Computed values

formula & symmetry & functional & remark & result \\
\hline
Li3Pt2H3 & I4/mmm & DFT-PBEsol & - & cell volume V (16 atoms) 153.0 Å³; volume per atom 9.560 Å³ \\
Co & Fm-3m, cubic & DFT (LDA) & doubtful & cell volume V 38.56 Å³; number of atoms in the cell 4 \\